DFT results

Task: estimate the r2SCAN+rVV10 with HSE06 band edges result for a vertical HfS3/GeH heterostructure of monolayers (remark: unreliable, as it has next to no gap).
Answer: conduction band offset of the top layer with respect to the bottom layer -1.467 eV

Task: estimate the r2SCAN+rVV10 with HSE06 band edges result for a vertical HfSe2/ZrSe2 heterostructure of monolayers.
Answer: conduction band offset of the top layer with respect to the bottom layer 0.154 eV

Task: estimate the r2SCAN+rVV10 with HSE06 band edges result for a vertical MoxW1−xS2 (x = 0.5)/PtSe2 heterostructure of monolayers.
Answer: conduction band offset of the top layer with respect to the bottom layer 0.142 eV

Task: estimate the r2SCAN+rVV10 with HSE06 band edges result for a vertical PtSSe/MoxW1−xSe2 (x = 0.75) heterostructure of monolayers.
Answer: conduction band offset of the top layer with respect to the bottom layer -0.117 eV

Task: estimate the r2SCAN+rVV10 with HSE06 band edges result for a vertical SnS2/ZrNCl heterostructure of monolayers.
Answer: conduction band offset of the top layer with respect to the bottom layer -0.419 eV

Q: What does r2SCAN+rVV10 with HSE06 band edges give for a vertical MoSi2N4/GeI2 heterostructure of monolayers?
A: The conduction band offset of the top layer with respect to the bottom layer is -0.013 eV.

Q: What does r2SCAN+rVV10 with HSE06 band edges give for a vertical Bi2Te3/TiNBr heterostructure of monolayers (remark: unreliable, as it has next to no gap)?
A: The conduction band offset of the top layer with respect to the bottom layer is 0.223 eV.

Task: estimate the r2SCAN+rVV10 with HSE06 band edges result for WSe2 on ZrS3.
Answer: conduction band offset of the top layer with respect to the bottom layer 1.06 eV

Task: estimate the r2SCAN+rVV10 with HSE06 band edges result for a vertical PtTe2/MoTeSe heterostructure of monolayers.
Answer: conduction band offset of the top layer with respect to the bottom layer 0.175 eV

Q: What does r2SCAN+rVV10 with HSE06 band edges give for a vertical SnSe2/HfS3 heterostructure of monolayers?
A: The conduction band offset of the top layer with respect to the bottom layer is -0.379 eV.

Task: estimate the r2SCAN+rVV10 with HSE06 band edges result for HfSeS on MoS2.
Answer: conduction band offset of the top layer with respect to the bottom layer -0.548 eV

Task: estimate the r2SCAN+rVV10 with HSE06 band edges result for a vertical ZrNCl/antimonene heterostructure of monolayers.
Answer: conduction band offset of the top layer with respect to the bottom layer -1.15 eV

Task: estimate the r2SCAN+rVV10 with HSE06 band edges result for a vertical GaSe/MoSi2N4 heterostructure of monolayers.
Answer: conduction band offset of the top layer with respect to the bottom layer 0.253 eV

Q: What does r2SCAN+rVV10 with HSE06 band edges give for a vertical GaS/BiOBr heterostructure of monolayers?
A: The conduction band offset of the top layer with respect to the bottom layer is 1.33 eV.

Q: What does r2SCAN+rVV10 with HSE06 band edges give for BiClTe on PtS2?
A: The conduction band offset of the top layer with respect to the bottom layer is -0.219 eV.

Q: What does r2SCAN+rVV10 with HSE06 band edges give for MoSTe on WSSe?
A: The conduction band offset of the top layer with respect to the bottom layer is 0.030 eV.